Calculated properties

| formula | space group | theory | remark | result |
|---|---|---|---|---|
| SrMg5Se5S | Cm | PBEsol | - | volume of the unit cell 511.2 Å³; number of atoms in the cell 24 |
| K$_{16}$Cd$_8$Te$_{15}$ | C2, #5 | r²SCAN+rVV10 | - | volume of the unit cell (156 atoms) 5870 Å³ |
| CoLi$_7$ | Fm$\bar{3}$m, #225 | HSE06 | not the ground state; doubtful | volume of the unit cell 576.6 Å³; number of formula units Z 4; volume per atom 18.02 Å³ |
| PbSnO$_3$ | R3c, #161 | MACE-MPA-0 (machine-learned potential) | - | volume of the unit cell (hexagonal axes, Z = 6) 425.2 Å³ |